Task: estimate the r²SCAN result for orthorhombic Mg3CuO4 in Cmmm.
Answer: net magnetization 0.00 Bohr magnetons per atom

Q: What does r²SCAN give for Mo2Pt2Se7Te in P3m1 (on the lattice of Zr2Pt2Se7Te)?
A: The net magnetization is 0.35 Bohr magnetons per atom.